Computed values

Compound, Symmetry, Functional, Result
TaFeGe (tantalum iron germanide), Pnma, DFT (r2SCAN), ω_max 319 cm-1; average phonon frequency 185 cm-1; equivalent Debye temperature for the first phonon frequency moment 356 K; widest phononic band gap 0 cm-1; zero-point energy (ZPE) 34.5 meV atom⁻¹; specific heat at constant volume at 298 K 0.224 J/g·K
potassium cobalt formate (KCo(HCO₂)₃), C2/c, r2SCAN+U, effective mass of electrons in the [101] direction 3.9 m₀